| Crystal | Space group | System | Functional | Remark | Result |
|---|---|---|---|---|---|
| thallium gold sulfide (Tl2Au4S3) | #59 | - | r2SCAN | - | mean on-site interatomic force constant (IFC) for Tl 28 N/m; mean on-site interatomic force constant (IFC) for Au 122 N/m; mean on-site interatomic force constant (IFC) for S 159 N/m |
| intermetallic TiPdPtCu | #216 | - | r2SCAN | - | computed band gap Eg 0.0 eV |
| thallium magnesium tin telluride (Tl2MgSnTe4) | #121 | - | r2SCAN+rVV10 | - | elastic shear modulus 15 GPa; E 37 GPa |
| BaZnOTe | #63 | - | r2SCAN+rVV10 | - | electric field gradient Vzz at Te -26.8 ×10²¹ V/m²; tellurium electric field gradient (EFG) asymmetry parameter 0.34 |
| C3H7CdNO6 | Pna21 | - | r2SCAN+SOC | - | energy separation of the spin-split valence bands 0.00 meV; magnitude of the conduction-band spin splitting 0.00 meV |
| (110) wurtzite-stannite Cu2MnGeSe4 surface | - | top layer MnSe, then CuSe, from the bulk band edges | r2SCAN | - | conduction band minimum below the vacuum level 4.5 eV |
| C9H8BrNO2 | #2 | - | rVV10 | - | computed band gap Eg 1.6 eV |
| C12H20Cl2N2OPt | #2 | - | r2SCAN+rVV10 | - | electric field gradient Vzz at O 17.5 ×10²¹ V/m²; oxygen electric field gradient (EFG) asymmetry parameter 0.71; size of the O NMR quadrupolar coupling CQ 10.8 MHz; maximum oxygen nuclear quadrupole resonance (NQR) frequency 3.00 MHz |
| PbSnSeS | Pmm2 | +3% biaxial strain in the (100) plane, other dimensions held | r2SCAN | - | lowest Γ-point phonon frequency excluding acoustic modes (imaginary reported as negative) -129.4 1/cm |
| monoclinic Cu2SiS3 | - | - | HSE06+SOC | - | Seebeck coefficient at zero doping and 900 K with 1/τ(E) ∝ DOS(E) -17 uV/K |
| intermetallic TiRu5 | #189 | - | WC | - | average DOS within approximately ±0.2 eV of the Fermi level 1.241 states/eV per atom |
| Fm-3m RbBr(110) on Ia-3 La2O3(110) | - | - | r2SCAN+rVV10 | - | work of separation W_sep 0.435 J/m^2; shortest interatomic distance across the interface 2.78 Å; interfacial dipole 0.468 eV |
| barium lanthanum copper oxide (Ba4La2Cu2O9) | #118 | - | r2SCAN shifted to the HSE06 gap | - | n∞ 2.06; high-frequency dielectric constant 4.23; n at 589 nm 2.14; long-wavelength birefringence 0.236; Δn(589 nm) 0.353; Abbe's number 15 |
| intermetallic UPt2Sn | #194 | (0001)-plane biaxial strain: +0.8% | PBEsol | - | magnetic moment 0.3 μ_B/atom |
| SrPtP2O7 | #74 | - | r2SCAN shifted to the HSE06 gap | - | computed optical absorption onset relative to Eg 2.13 eV; direct absorption onset at α = 10 μm⁻¹ 4.45 eV; direct absorption coefficient at 589 nm 0.00 per μm; limiting efficiency of a 0.5-micrometre-thick solar cell based on the direct absorption spectrum 0.4 % |
| ZnCrSnSe4 | Imma | - | r2SCAN | - | single-crystal elastic constant C11 99.6 GPa; single-crystal elastic constant C12 33.0 GPa; single-crystal elastic constant C13 51.1 GPa; single-crystal elastic constant C22 107 GPa; single-crystal elastic constant C23 57.6 GPa; single-crystal elastic constant C33 92.9 GPa |
| C2HO2Cl3 | #14 | - | r2SCAN+rVV10 | - | ΔE_hull 101 meV/atom; E_coh 4.10 eV per atom; crystallographic density Dx 1.98 g/cm3 |
| Sr3Si2P4 | C2/c | at 300 K | r2SCAN+rVV10 | - | a-axis phonon thermal conductivity κph 3.7 W/(m·K); lattice thermal conductivity along the b axis 3.4 W/(m·K); κ_lat (c axis) 3.7 W/(m·K) |
| BiScO3 | R-3 | - | r2SCAN | - | one-dimensional rms displacement of Bi atoms at 0 K 0.033 Å; one-dimensional rms displacement of Sc atoms at 0 K 0.041 Å; one-dimensional rms displacement of O atoms at 0 K 0.060 Å |
| intermetallic CoNi3Cu2 | #31 | - | r2SCAN | - | E_f 0.1 eV per atom |
| Zr2Fe3Ge | P63/mmc | - | r2SCAN | - | Zr 4d projected DOS at the Fermi level (states/eV per Zr atom) 0.49; Fe 3d projected DOS at the Fermi level (states/eV per Fe atom) 0.40; Ge 4s projected DOS at the Fermi level (states/eV per Ge atom) 0.017; Ge 4p projected DOS at the Fermi level (states/eV per Ge atom) 0.18 |
| francium rubidium hydride (Fr2RbH3) | #139 | - | TASK | - | computed band gap Eg 4.5 eV |
| Li2TeCl6 | P-31m | - | HSE06 | - | computed band gap Eg 3.4 eV |
| h-BN | P63/mmc | As on N's site | HSE06 | further charges may be stable | (0/+) CTL above the VBM 0.59 eV; donor ionization energy (0/+) 4.93 eV; acceptor ionization energy (-/0) 4.99 eV; (-/0) CTL below the CBM 0.53 eV |
| potassium lead neptunium telluride (K3Pb2NpTe6) | #12 | - | r2SCAN+rVV10 | - | mean K Bader volume 22.7 Å^3; mean Pb Bader volume 27.3 Å^3; mean Np Bader volume 22.4 Å^3; mean Te Bader volume 49.1 Å^3 |
| K2Sb2Se3S | #1 | - | r2SCAN+rVV10 | - | bulk modulus K 19 GPa |
| glaserite-type K3Na(SeO4)2 | P-3m1 | - | r2SCAN | - | computed dE_g^dir/d ln V -2.07 eV; bulk modulus B 34.2 GPa |
| C40H32N2O4 | #2 | - | r2SCAN+rVV10 shifted to the HSE06 gap | - | direct absorption onset at α = 1 μm⁻¹ 4.90 eV; computed optical absorption onset relative to Eg 0.10 eV; direct absorption onset at α = 10 μm⁻¹ 5.00 eV; direct absorption coefficient at 589 nm 0.00 per μm; limiting efficiency of a 0.5-micrometre-thick solar cell based on the direct absorption spectrum 0.0 % |
| sodium thallium fluoride (Na5TlF6) | #12 | - | HSE06 | - | computed band gap Eg 5.4 eV |
| CsTiSbO4 | P21/m | - | r2SCAN+SOC | - | energy separation of the spin-split valence bands 0.00 meV; coefficient α of the SOC-induced valence-band spin splitting 0.00 eV Å; magnitude of the conduction-band spin splitting 0.00 meV; spin-splitting coefficient α for conduction electrons 0.00 eV Å |
| lutetium hafnium oxide (Lu4Hf3O12) | #2 | - | r2SCAN | - | ΔE_hull 0.0 meV/atom; E_coh 7.56 eV per atom; crystallographic density Dx 9.88 g/cm3; heat of formation with spin-orbit effects included -3.849 eV per atom |
| strontium rhodium boride (SrRh12B6) | #166 | - | r2SCAN | - | density of electronic states at εF 0.77 per eV per atom |